Simulation summary

compound & symmetry & system & theory & remark & result \\
\hline
Y$_{4}$GeSbTe$_{2}$ & P2/m & - & r2SCAN+rVV10 & - & width of the photon-energy range with hyperbolic dispersion 0.00 eV; average interband ε₂ between 800 and 2500 nm 2.1 \\
O3-RhNaO$_{2}$ & R-3m & holes & r2SCAN + spin-orbit coupling & The undoped crystal's own electrons and holes change the coefficient by 10 μV/K or more up to 10¹⁸ per cm³ at 900 K, and the second set's often at heavier doping and lower temperature too. Those values hang on the gap, and on giving electrons and holes the same relaxation time. r2SCAN usually makes a gap too narrow. HSE06 gives these bands a gap of 3.22 eV; The holes are so heavy that they may hop rather than move in bands, which the calculation assumes & thermopower S with 1e+18 carriers/cm³ at 900 K 887 μV/K; thermopower S with 1e+19 carriers/cm³ at 900 K 704 μV/K; thermopower S with 1e+20 carriers/cm³ at 900 K 506 μV/K; thermopower S with 1e+21 carriers/cm³ at 900 K 306 μV/K \\
Cu3SbSe3 & Pnma & interstitial Sb & r2SCAN with HSE06 band edges & further charges may be stable & ZPL energy for hole capture by the -1 charge state 0.68 eV; lattice relaxation energy for hole capture by the -1 charge state 0.18 eV; peak emission energy E$_{em}$ for hole capture at charge -1 (if radiative) 0.50 eV; PL band width W(300 K) for hole capture by the -1 state 0.23 eV \\
iron tetrafluoride & Cmmm & +1.5% axial strain along [100] at fixed cross-section & LC-ωPBE & not the ground state & calculated E$_{g}$ 8.26 eV \\
Ir$_{2}$Os$_{4}$Hf$_{3}$Sc$_{3}$ & P-3m1 & - & r²SCAN & - & net spin moment 0.00 μ_B/atom \\
tetragonal AgLaOS(001)/hexagonal LaSeF(10-10) stack & - & - & r2SCAN+rVV10 with HSE06 band edges & - & valence band discontinuity ΔE$_{v}$ (positive if higher in AgLaOS) 0.908 eV; conduction band discontinuity ΔE$_{c}$ (positive if higher in AgLaOS) 0.854 eV \\
Zn$_{2}$CuPd & Fm-3m & - & r²SCAN & - & unscreened intraband plasma energy 9.16 eV; lowest-energy plasmon 13.04 eV; localised surface plasmon Q factor (−ε$_{1}$/ε$_{2}$) for 633 nm light 9.0; percentage of solar radiation absorbed by an opaque slab 16 %; visible light transmission (VLT) through a 10 nm film 64 %; average interband ε₂ between 800 and 2500 nm 2.2 \\
GaAs(110)/RhGe interface & - & - & r²SCAN & - & specific interface energy γ$_{i}$ 0.913 J/m² \\
In$_{2}$Hg$_{2}$Sr & I4/mmm & - & r²SCAN & - & Tc with μ* = 0.10 1.4 K; Tc with μ* = 0.16 0.61 K \\
Al$_{2}$Ag$_{2}$Co & R3m & non-spin-polarized & GGA-PBEsol & doubtful & lattice constant c 32.21 angstrom \\
Tl2Ni3F8 & C2/m & - & r2SCAN+U & - & absolute local spin moment on Ni including SOC 1.74 μB; net spin magnetisation including spin-orbit coupling 6.00 μB per formula unit \\
Al$_{7}$Si$_{8}$ & P2/m & non-spin-polarized & r²SCAN & - & heat of formation 0.10 eV per atom \\
Ga$_{3}$La$_{4}$Ge & Pmm2 & (001)-oriented surface & r²SCAN & - & γ$_{surf}$ 0.58 J/m² \\
TaCeSr$_{2}$O$_{6}$ & P2$_{1}$/c & - & r2SCAN+U & - & average Bader volume per Sr atom 16.8 Å³; average Bader volume per Ce atom 17.4 Å³; average Bader volume per Ta atom 9.0 Å³; average Bader volume per O atom 14.8 Å³ \\
fcc Cu(111) on trigonal CaSb$_{2}$O$_{6}$(11-20) & - & - & r2SCAN+rVV10 with HSE06 band edges & this method failed a lab check: a barrier's change between two metals on one substrate & electron barrier height 1.42 eV; hole barrier height 3.39 eV \\
ScSn & Cmcm & - & PET-OMAD-S (machine-learned potential) & without LO-TO splitting & highest Γ-point phonon frequency 234 cm⁻¹ \\
Cs$_{3}$Cl$_{2}$Br & P-3m1 & - & PBEsol+D3 & - & cell volume per atom 42.5 Å³/atom \\
strontium tantalum oxynitride & Cc & - & r2SCAN shifted to the HSE06 gap & - & refractive index along the c axis at 589 nm 2.28; refractive index along the a axis at 589 nm 2.71; refractive index along the b axis at 589 nm 2.71 \\
ordered Cs$_{0.5}$Na$_{0.5}$TlCl$_{2}$ & Imma & - & r2SCAN+rVV10 & - & formation energy relative to the convex hull 94 meV/atom; cohesive energy 3.12 eV per atom; mass density 4.54 g/cm3; E$_{form}$ (SOC) -1.590 eV per atom \\
SnZrMg & P4/nmm & - & r²SCAN & - & D(E$_{F}$) 0.42 per eV per atom \\
AgTlMnTe2 & F222 & at 2 GPa & r²SCAN & - & net spin moment 0.00 μ_B/atom \\
W$_{2}$NCl$_{8}$ & P-1 & - & r2SCAN+U+rVV10 & - & formation energy relative to the convex hull 40 meV/atom; mass density 4.12 g/cm3 \\
C$_{6}$H$_{6}$FN & Pca2$_{1}$ & - & r2SCAN+rVV10 & - & ΔE(VB1–VB2) 0.00 eV \\
Mn2Fe(CN)6 & P-31m & (11-20) surface, ending in N (out of C2N) over half a plane of C, 2 N, 2 C (out of C2N) and Mn2Fe, from the bulk band edges & HSE & - & surface EA 4.36 eV \\
Al$_{7}$Hf$_{2}$NaSi & P4/nmm & - & r²SCAN & - & cell volume per atom 17.9 Å³/atom \\
FeVP$_{2}$O$_{8}$ & P1 & - & r2SCAN+U & - & stiffness coefficient c$_{44}$ 59.0 GPa; stiffness coefficient c$_{55}$ 50.2 GPa; stiffness coefficient c$_{66}$ 50.3 GPa; stiffness coefficient c$_{14}$ 12.8 GPa; stiffness coefficient c$_{15}$ -4.3 GPa; stiffness coefficient c$_{16}$ 14.1 GPa \\
lead fluoride sulfate & C2/c & - & r²SCAN & - & ΔE(VB1–VB2) 0.53 eV \\
CoTeSe & P3m1 & - & r2SCAN+rVV10 & - & cobalt 3d occupation number per atom 7.9; band center ε_3d − E$_{F}$ of occupied Co states -1.70 eV; tellurium 5s occupation number per atom 1.9; band center ε_5s − E$_{F}$ of occupied Te states -11.50 eV; tellurium 5p occupation number per atom 4.1; band center ε_5p − E$_{F}$ of occupied Te states -3.35 eV \\
ThHg$_{2}$Cs$_{2}$I$_{6}$ & C2/m & - & r2SCAN+rVV10 & - & band center ε_5f − E$_{VBM}$ of occupied Th states -1.44 eV; iodine 5p occupation number per atom 5.4; band center ε_5p − E$_{VBM}$ of occupied I states -1.85 eV \\
antiperovskite SnSr$_{3}$O & - & - & MACE-MPA-0+D3(BJ) (machine-learned potential) & - & cell volume per atom 26.5 Å³/atom \\
rhombohedral Sb$_{2}$Te$_{3}$(0001) with a cubic TiN(100) overlayer & - & - & r2SCAN+rVV10 & this method failed a lab check: work of separation & W$_{sep}$ 0.61 J/m² \\
Fm-3m SrF2(111) on I4/mmm Th2N2Te(101) & - & - & r2SCAN+rVV10 & - & W$_{sep}$ 0.49 J/m²; shortest nearest-neighbor distance across the interface 2.68 angstrom; interfacial dipole energy -0.13 eV \\